{"compound": "LaO3Sr2", "space_group": "P-3m1", "method": "r²SCAN", "unit cell volume [Å³]": 205.9, "number of atoms in the cell": 12}
{"compound": "D019 Ir3Mo", "method": "PET-OMAD-S (machine-learned potential)", "unit cell volume [Å³]": 113.7, "number of atoms in the cell": 8, "volume per atom [Å³]": 14.21}
{"compound": "AgInSe3Sr", "space_group": "Cmcm", "method": "GGA-PBEsol", "unit cell volume (24 atoms) [Å³]": 575.3, "volume per atom [Å³]": 23.97}
{"compound": "Si2SSe3", "space_group": "C2/m", "method": "HSE06+D3", "unit cell volume [Å³]": 699.8, "number of formula units Z": 4}
{"compound": "Bi2RbS4Tl", "space_group": "C2", "method": "r²SCAN", "unit cell volume [Å³]": 504.5, "number of atoms in the cell": 16}
{"compound": "Li3P", "space_group": "Fm-3m", "method": "GGA-PBEsol", "unit cell volume [Å³]": 204.7, "number of atoms in the cell": 16, "volume per atom [Å³]": 12.80}
{"compound": "C2SiTa", "space_group": "P3m1", "method": "PET-OMat-S (machine-learned potential)", "unit cell volume [Å³]": 148.6, "number of formula units Z": 3}
{"compound": "HfZrSi", "space_group": "P63/mmc", "method": "r2SCAN+rVV10", "unit cell volume (Z = 2) [Å³]": 110.2, "volume per atom [Å³]": 18.37}
{"compound": "MgTe6Zn5", "space_group": "P3m1", "method": "r²SCAN", "unit cell volume [Å³]": 352.8, "number of formula units Z": 1}
{"compound": "Cr2N", "space_group": "P-31m", "method": "GGA-PBE", "unit cell volume [Å³]": 88.02, "number of atoms in the cell": 9, "volume per atom [Å³]": 9.780}
{"compound": "Ge3Nb4W", "space_group": "I4/mcm", "method": "r²SCAN", "unit cell volume (Z = 4) [Å³]": 522.3}
{"compound": "Cl5Cs2In", "space_group": "I4mm", "method": "SG4", "unit cell volume [Å³]": 588.6, "number of formula units Z": 2, "volume per atom [Å³]": 36.79}
{"compound": "C4Ga4Si", "space_group": "P6_3mc", "method": "HSE", "unit cell volume [Å³]": 213.7, "number of atoms in the cell": 18, "volume per atom [Å³]": 11.87}
{"compound": "HfPb", "space_group": "Pm-3m", "method": "GGA-PBE", "unit cell volume (2 atoms) [Å³]": 47.40, "volume per atom [Å³]": 23.70}
{"compound": "Ge2MoSi2W", "space_group": "Amm2", "method": "PET-OMAD-S (machine-learned potential)", "unit cell volume [Å³]": 507.0, "number of atoms in the cell": 36}
{"compound": "Ge2Nb2Y", "space_group": "I4/mmm", "method": "GGA-PBEsol", "unit cell volume (Z = 2) [Å³]": 190.2, "volume per atom [Å³]": 19.02}